Calculated properties

Compound, Symmetry, Method, In 5s partial density of states at the Fermi level per eV per In atom, In 5p partial density of states at the Fermi level per eV per In atom, Bi 6s partial density of states at the Fermi level per eV per Bi atom, Bi 6p partial density of states at the Fermi level per eV per Bi atom
In4Bi5, No. 12, r2SCAN+rVV10, 0.094, 0.38, 0.044, 0.54